Simulation summary

[crystal optics for second-harmonic generation (r2SCAN's bands, shifted to HSE06's gap)] Ca2BeSi3N6 [P1], wavelength: 1064: walk-off of the best phase-matched direction at 1064 nm = 0.5 degrees, birefringence at 1064 nm = 0.054, shortest phase-matched harmonic = 450 nm